Formula; Space group; Method; Result
hexagonal TlGaSeTe; P-6m2; PET-OMat-S+D3(BJ) (machine-learned potential); "unit-cell volume 244.3 Å³; number of formula units Z 2"
trigonal TaWCrC; P-3m1; optB88-vdW; "unit-cell volume 105.2 Å³; number of atoms in the cell 8"
orthorhombic SiC; Pnnm; DFT (PBEsol); unit-cell volume (8 atoms) 86.62 Å³
Hg2Zn5Se7; I-4m2; Stillinger-Weber (force field); "unit-cell volume 678.2 Å³; number of atoms in the cell 28"